Calculated properties

InGaZnO4 in P2/m, Al on Zn's site next to Mg on Zn's site, an ordered alloy
functional: r2SCAN meta-GGA
minimum computed energy of the pair at 4.61 Å relative to the pair at its shortest separation (total charge +1): 0.02 eV
minimum computed energy of the pair at 4.68 Å relative to the pair at its shortest separation (total charge +1): 0.02 eV